Simulation summary

Sr2Bi [I4/mmm] by r²SCAN+rVV10 => arithmetic mean of the phonon frequencies 82 cm-1, Debye temperature from the mean lattice vibrational frequency 158 K, widest phononic band gap 0 cm-1, phonon zero-point energy EZP 15.3 meV atom⁻¹, specific isochoric heat capacity cv at T = 298 K 0.192 J/g·K
CoCrWO6 [P42nm] by r²SCAN+U => average phonon frequency of the Co atoms 323 cm-1, average phonon frequency of the Cr atoms 315 cm-1, average phonon frequency of the W atoms 185 cm-1, average phonon frequency of the O atoms 494 cm-1
CoZrBr6 [C2/c] by r²SCAN+U+rVV10 => average phonon frequency of the Co atoms 138 cm-1, average phonon frequency of the Zr atoms 162 cm-1, average phonon frequency of the Br atoms 113 cm-1
HfSnO4 [I-4m2] by DFT-r2SCAN => average phonon frequency of the Hf atoms 173 cm-1, average phonon frequency of the Sn atoms 218 cm-1, average phonon frequency of the O atoms 454 cm-1
Sm3AgSiS7 [P63] by DFT-r2SCAN => average phonon frequency of the Ag atoms 114 cm-1, average phonon frequency of the Sm atoms 102 cm-1, average phonon frequency of the Si atoms 394 cm-1, average phonon frequency of the S atoms 246 cm-1
Sr2ZnP2 [Cmc21] by r²SCAN+rVV10 => average phonon frequency of the Sr atoms 122 cm-1, average phonon frequency of the Zn atoms 125 cm-1, average phonon frequency of the P atoms 233 cm-1
Cu2O(SeO3) [P21/c] by DFT-r2SCAN => average phonon frequency of the Cu atoms 205 cm-1, average phonon frequency of the Se atoms 258 cm-1, average phonon frequency of the O atoms 443 cm-1
TaRu3 [I4/mmm] by DFT-r2SCAN => average phonon frequency of the Ta atoms 116 cm-1, average phonon frequency of the Ru atoms 163 cm-1
HgZnTe2 [Cm] by r²SCAN+rVV10 => average phonon frequency of the Hg atoms 61 cm-1, average phonon frequency of the Zn atoms 135 cm-1, average phonon frequency of the Te atoms 113 cm-1
ScFe4P2 [P42/mnm] by DFT-r2SCAN => average phonon frequency of the Sc atoms 188 cm-1, average phonon frequency of the Fe atoms 201 cm-1, average phonon frequency of the P atoms 309 cm-1
LaPS [Pnma] by DFT-r2SCAN => average phonon frequency of the La atoms 121 cm-1, average phonon frequency of the P atoms 219 cm-1, average phonon frequency of the S atoms 229 cm-1
ZnCo2SbO6 [P1] by r²SCAN+U => average phonon frequency of the Zn atoms 165 cm-1, average phonon frequency of the Co atoms 243 cm-1, average phonon frequency of the Sb atoms 231 cm-1, average phonon frequency of the O atoms 446 cm-1